Computed values

formula  space group  theory  result
C12H33F12N6NaO12Si2  P-1  r2SCAN+rVV10  cell volume V 641.2 Å³; number of formula units Z 1
double perovskite La2MgTiO6  -  r2SCAN meta-GGA  cell volume (20 atoms) 244.2 Å³; volume per atom 12.21 Å³
triclinic Bi(N3)3  P-1  r2SCAN+D4  unit cell volume (20 atoms) 273.8 Å³; volume per atom 13.69 Å³
orthorhombic Ti3PdAl2  Cmmm  SevenNet-0 (machine-learned potential)  conventional cell volume (Z = 2) 192.4 Å³
monoclinic Ta6O13  C2/m  GGA-PBEsol  cell volume V 500.5 Å³; number of atoms in the cell 38
Ca2LaGaS5  Pnma  r2SCAN meta-GGA  unit cell volume 829.8 Å³; number of formula units Z 4
orthorhombic SrZnO2  Cmcm  SevenNet-0 (machine-learned potential)  unit cell volume 229.2 Å³; number of formula units Z 4
monoclinic BaPd3Si5  P21/m  r2SCAN meta-GGA  volume of the conventional unit cell (Z = 2) 348.5 Å³